Calculated properties

Sc4GeAsTe2 [P2/m], Sn on the As site (Sn_{As}), 1 out of 4 / HSE06 / near-Fermi-level density of states (DOS, window half-width ≈ 0.4 eV): 0.242 states/eV per atom
CoRh2Ir8 [C2/m] / r2SCAN / near-Fermi-level density of states (DOS, window half-width ≈ 0.4 eV): 0.994 states/eV per atom / spin polarization near EF: 1.71 % / max. atomic spin moment ms: 1.934 Bohr magnetons
La4Si3 [I-43d], neutral interstitial N atom (N_{i}), 28 atoms per supercell / PBEsol / near-Fermi-level density of states (DOS, window half-width ≈ 0.4 eV): 0.678 states/eV per atom
Au4GeSb3 [Pm-3m], In on the Au site (In_{Au}) (next to 6 Sb), 1 out of 16 / HSE06 / near-Fermi-level density of states (DOS, window half-width ≈ 0.4 eV): 0.360 states/eV per atom